First-principles data

| compound | space group | case | method | result |
|---|---|---|---|---|
| TiNb$_2$C$_2$ | R-3m, No. 166 | partner: Ru(0001) | r²SCAN | r2SCAN work of adhesion to Ru(0001) 5.19 J m-2; wetting ratio with the ruthenium (0001) surface calculated using the r²SCAN meta-GGA 0.921; r²SCAN-calculated excess energy per unit area of the interface with Ru(0001) 0.30 J m-2 |
| Ti$_7$Al | P-6m2, No. 187 | partner: Ru(0001), face: (0 0 1) | r²SCAN | r2SCAN work of adhesion to Ru(0001) 5.34 J m-2 |